r²SCAN predicts that ScRu2Si (Cmcm, no. 63) has an unscreened free-carrier plasma energy ħω_p of 4.18 eV, a lowest of the three principal unscreened plasma energies of 2.32 eV, a lowest plasmon energy ħω_pl of 20.40 eV, a solar-weighted absorptance of an optically thick sample of 43 %, a daylight transmittance of a 10 nm film of 24 % and a hyperbolic window width of 0.45 eV.
r2SCAN+rVV10 gives Ba2PdS3 (Immm) an unscreened free-carrier plasma energy ħω_p of 1.45 eV, a lowest of the three principal unscreened plasma energies of 0.44 eV, a lowest plasmon energy ħω_pl of 11.22 eV, an interband transition threshold of 0.56 eV, a solar-weighted absorptance of an optically thick sample of 77 % and a daylight transmittance of a 10 nm film of 73 %.
r²SCAN predicts that LaPdSi3 (P2/m, no. 10) has an unscreened free-carrier plasma energy ħω_p of 3.60 eV, a lowest of the three principal unscreened plasma energies of 2.35 eV, a lowest plasmon energy ħω_pl of 14.80 eV, a solar-weighted absorptance of an optically thick sample of 47 %, a daylight transmittance of a 10 nm film of 26 % and a hyperbolic window width of 0.00 eV.
r²SCAN predicts that Y2CoRh (P4/mmm, no. 123) has an unscreened free-carrier plasma energy ħω_p of 3.53 eV, a lowest of the three principal unscreened plasma energies of 3.27 eV, a lowest plasmon energy ħω_pl of 10.54 eV, a solar-weighted absorptance of an optically thick sample of 46 %, a daylight transmittance of a 10 nm film of 29 % and a hyperbolic window width of 0.00 eV.
r²SCAN gives Ca4IrSn8 (Pmm2, no. 25) an unscreened free-carrier plasma energy ħω_p of 3.58 eV, a lowest of the three principal unscreened plasma energies of 2.08 eV, a lowest plasmon energy ħω_pl of 12.89 eV, a LSPR quality factor −ε′/ε″ (λ = 633 nm) of 0.81, a solar-weighted absorptance of an optically thick sample of 33 % and a daylight transmittance of a 10 nm film of 31 %.
r²SCAN gives Hf3Zr4TaN8 (R-3m, no. 166) an unscreened free-carrier plasma energy ħω_p of 7.54 eV, a lowest plasmon energy ħω_pl of 3.54 eV, a transparency window width above the plasmon energy of 0.00 eV, a LSPR quality factor −ε′/ε″ (λ = 633 nm) of 6.3, a solar-weighted absorptance of an optically thick sample of 10 % and a daylight transmittance of a 10 nm film of 56 %.
r²SCAN gives Y8PtSe4S3 (R-3m, no. 166) an unscreened free-carrier plasma energy ħω_p of 2.63 eV, a lowest plasmon energy ħω_pl of 16.63 eV, a LSPR quality factor −ε′/ε″ (λ = 633 nm) of 0.24, a solar-weighted absorptance of an optically thick sample of 52 %, a daylight transmittance of a 10 nm film of 56 % and a hyperbolic window width of 0.00 eV.
r²SCAN gives Sr3Mg8Zn3 (Immm, no. 71) an unscreened free-carrier plasma energy ħω_p of 4.11 eV, a lowest of the three principal unscreened plasma energies of 3.54 eV, a lowest plasmon energy ħω_pl of 9.96 eV, a LSPR quality factor −ε′/ε″ (λ = 633 nm) of 1.2, a solar-weighted absorptance of an optically thick sample of 26 % and a daylight transmittance of a 10 nm film of 32 %.
r²SCAN gives Y2Cu3Zn5 (P-4m2, no. 115) an unscreened free-carrier plasma energy ħω_p of 5.86 eV, a lowest of the three principal unscreened plasma energies of 3.97 eV, a lowest plasmon energy ħω_pl of 12.88 eV, a LSPR quality factor −ε′/ε″ (λ = 633 nm) of 1.7, a solar-weighted absorptance of an optically thick sample of 25 % and a daylight transmittance of a 10 nm film of 45 %.
r²SCAN predicts that NaGa4 (I4/mmm, no. 139) has an unscreened free-carrier plasma energy ħω_p of 5.62 eV, a lowest of the three principal unscreened plasma energies of 2.89 eV, a lowest plasmon energy ħω_pl of 13.31 eV, a solar-weighted absorptance of an optically thick sample of 38 %, a daylight transmittance of a 10 nm film of 18 % and a hyperbolic window width of 0.08 eV.
r²SCAN gives Ir4Zn5 (I4/mmm, no. 139) an unscreened free-carrier plasma energy ħω_p of 5.18 eV, a lowest of the three principal unscreened plasma energies of 5.02 eV, a lowest plasmon energy ħω_pl of 15.47 eV, a solar-weighted absorptance of an optically thick sample of 41 %, a daylight transmittance of a 10 nm film of 21 % and a hyperbolic window width of 0.00 eV.
r²SCAN gives Sc4AuInC2 (P-6m2, no. 187) an unscreened free-carrier plasma energy ħω_p of 3.34 eV, a lowest of the three principal unscreened plasma energies of 0.94 eV, a lowest plasmon energy ħω_pl of 12.68 eV, a solar-weighted absorptance of an optically thick sample of 50 %, a daylight transmittance of a 10 nm film of 26 % and a hyperbolic window width of 0.00 eV.
r²SCAN predicts that AgGa2 (I4/mcm, no. 140) has an unscreened free-carrier plasma energy ħω_p of 7.67 eV, a lowest of the three principal unscreened plasma energies of 7.29 eV, a lowest plasmon energy ħω_pl of 13.12 eV, a LSPR quality factor −ε′/ε″ (λ = 633 nm) of 1.2, a solar-weighted absorptance of an optically thick sample of 19 % and a daylight transmittance of a 10 nm film of 14 %.
r²SCAN gives Sc3Ir4P4 (Immm, no. 71) an unscreened free-carrier plasma energy ħω_p of 3.35 eV, a lowest of the three principal unscreened plasma energies of 2.06 eV, a lowest plasmon energy ħω_pl of 21.63 eV, a solar-weighted absorptance of an optically thick sample of 52 %, a daylight transmittance of a 10 nm film of 28 % and a hyperbolic window width of 0.00 eV.
r²SCAN predicts that PdCrO4 (I4_1md, no. 109) has an unscreened free-carrier plasma energy ħω_p of 1.22 eV, a lowest of the three principal unscreened plasma energies of 1.14 eV, a lowest plasmon energy ħω_pl of 9.92 eV, a solar-weighted absorptance of an optically thick sample of 66 %, a daylight transmittance of a 10 nm film of 52 % and a hyperbolic window width of 0.00 eV.
r²SCAN gives Zr6NiSb2 (P-62m) an unscreened free-carrier plasma energy ħω_p of 3.09 eV, a lowest of the three principal unscreened plasma energies of 1.66 eV, a lowest plasmon energy ħω_pl of 16.98 eV, a solar-weighted absorptance of an optically thick sample of 45 %, a daylight transmittance of a 10 nm film of 25 % and a hyperbolic window width of 0.00 eV.
r²SCAN gives Zr2Co3Pt (R-3m, no. 166) an unscreened free-carrier plasma energy ħω_p of 3.05 eV, a lowest plasmon energy ħω_pl of 15.42 eV, a LSPR quality factor −ε′/ε″ (λ = 633 nm) of 0.11, a solar-weighted absorptance of an optically thick sample of 38 %, a daylight transmittance of a 10 nm film of 18 % and a hyperbolic window width of 0.00 eV.
r²SCAN gives La3Pt4Au2 (C2/m, no. 12) an unscreened free-carrier plasma energy ħω_p of 3.32 eV, a lowest of the three principal unscreened plasma energies of 2.55 eV, a lowest plasmon energy ħω_pl of 11.37 eV, a solar-weighted absorptance of an optically thick sample of 49 %, a daylight transmittance of a 10 nm film of 25 % and a hyperbolic window width of 0.00 eV.
r2SCAN+rVV10 gives La6SiSe3S2 (C2/m, no. 12) an unscreened free-carrier plasma energy ħω_p of 3.39 eV, a lowest of the three principal unscreened plasma energies of 2.91 eV, a lowest plasmon energy ħω_pl of 11.73 eV, a solar-weighted absorptance of an optically thick sample of 56 %, a daylight transmittance of a 10 nm film of 63 % and a hyperbolic window width of 0.00 eV.
r²SCAN predicts that TiCo4Ga3 (I4/mmm, no. 139) has an unscreened free-carrier plasma energy ħω_p of 3.82 eV, a lowest of the three principal unscreened plasma energies of 0.94 eV, a lowest plasmon energy ħω_pl of 17.83 eV, a solar-weighted absorptance of an optically thick sample of 49 %, a daylight transmittance of a 10 nm film of 21 % and a hyperbolic window width of 0.42 eV.
r2SCAN+rVV10 gives Y6Se5 (C2/m, no. 12) an unscreened free-carrier plasma energy ħω_p of 2.66 eV, a lowest of the three principal unscreened plasma energies of 2.55 eV, a lowest plasmon energy ħω_pl of 12.45 eV, a LSPR quality factor −ε′/ε″ (λ = 633 nm) of 1.0, a solar-weighted absorptance of an optically thick sample of 39 % and a daylight transmittance of a 10 nm film of 54 %.
r²SCAN predicts that Y3AgAl3Ge2 (P-62m, no. 189) has an unscreened free-carrier plasma energy ħω_p of 3.25 eV, a lowest of the three principal unscreened plasma energies of 2.61 eV, a lowest plasmon energy ħω_pl of 14.85 eV, a solar-weighted absorptance of an optically thick sample of 44 %, a daylight transmittance of a 10 nm film of 22 % and a hyperbolic window width of 0.00 eV.
r²SCAN gives Sr2Pt5Zn5 (Pmmm) an unscreened free-carrier plasma energy ħω_p of 4.53 eV, a lowest of the three principal unscreened plasma energies of 3.28 eV, a lowest plasmon energy ħω_pl of 11.69 eV, a LSPR quality factor −ε′/ε″ (λ = 633 nm) of 0.65, a solar-weighted absorptance of an optically thick sample of 36 % and a daylight transmittance of a 10 nm film of 35 %.
r²SCAN gives post-perovskite calcium iridate an unscreened free-carrier plasma energy ħω_p of 1.53 eV, a lowest of the three principal unscreened plasma energies of 0.14 eV, a lowest plasmon energy ħω_pl of 1.01 eV, an interband transition threshold of 0.47 eV, a transparency window width above the plasmon energy of 0.00 eV and a solar-weighted absorptance of an optically thick sample of 76 %.
r²SCAN predicts that Ca3Zn2In3 (Cmcm, no. 63) has an unscreened free-carrier plasma energy ħω_p of 3.69 eV, a lowest of the three principal unscreened plasma energies of 2.77 eV, a lowest plasmon energy ħω_pl of 11.13 eV, a LSPR quality factor −ε′/ε″ (λ = 633 nm) of 0.47, a solar-weighted absorptance of an optically thick sample of 39 % and a daylight transmittance of a 10 nm film of 27 %.
r²SCAN gives Y2Ni4Al5 (Fmmm, no. 69) an unscreened free-carrier plasma energy ħω_p of 3.27 eV, a lowest of the three principal unscreened plasma energies of 2.92 eV, a lowest plasmon energy ħω_pl of 15.45 eV, a solar-weighted absorptance of an optically thick sample of 44 %, a daylight transmittance of a 10 nm film of 28 % and a hyperbolic window width of 0.00 eV.
r²SCAN predicts that Au2InSb (R-3m, no. 166) has an unscreened free-carrier plasma energy ħω_p of 8.53 eV, a lowest plasmon energy ħω_pl of 9.97 eV, a LSPR quality factor −ε′/ε″ (λ = 633 nm) of 1.3, a solar-weighted absorptance of an optically thick sample of 16 %, a daylight transmittance of a 10 nm film of 18 % and a hyperbolic window width of 0.00 eV.
r²SCAN predicts that ZrV2Al4 (I4/mmm, no. 139) has an unscreened free-carrier plasma energy ħω_p of 1.97 eV, a lowest of the three principal unscreened plasma energies of 1.56 eV, a lowest plasmon energy ħω_pl of 16.90 eV, a solar-weighted absorptance of an optically thick sample of 47 %, a daylight transmittance of a 10 nm film of 19 % and a hyperbolic window width of 0.00 eV.
r²SCAN gives PrCuGa3 (I4mm, no. 107) an unscreened free-carrier plasma energy ħω_p of 4.92 eV, a lowest of the three principal unscreened plasma energies of 4.23 eV, a lowest plasmon energy ħω_pl of 13.75 eV, a LSPR quality factor −ε′/ε″ (λ = 633 nm) of 0.04, a solar-weighted absorptance of an optically thick sample of 38 % and a daylight transmittance of a 10 nm film of 17 %.
r²SCAN predicts that Nb5Ga4 (P6_3/mcm, no. 193) has an unscreened free-carrier plasma energy ħω_p of 2.62 eV, a lowest of the three principal unscreened plasma energies of 2.43 eV, a lowest plasmon energy ħω_pl of 18.94 eV, a LSPR quality factor −ε′/ε″ (λ = 633 nm) of 0.03, a solar-weighted absorptance of an optically thick sample of 43 % and a daylight transmittance of a 10 nm film of 23 %.
r²SCAN gives NdPt2 (Fd-3m, no. 227) an unscreened free-carrier plasma energy ħω_p of 3.38 eV, a lowest plasmon energy ħω_pl of 12.08 eV, a solar-weighted absorptance of an optically thick sample of 39 %, a daylight transmittance of a 10 nm film of 15 % and a ⟨ε2^inter⟩ (800–2500 nm) of 45.
r²SCAN predicts that AuP3 (Pmmn, no. 59) has an unscreened free-carrier plasma energy ħω_p of 2.20 eV, a lowest of the three principal unscreened plasma energies of 1.79 eV, a lowest plasmon energy ħω_pl of 18.84 eV, a solar-weighted absorptance of an optically thick sample of 57 %, a daylight transmittance of a 10 nm film of 32 % and a hyperbolic window width of 0.00 eV.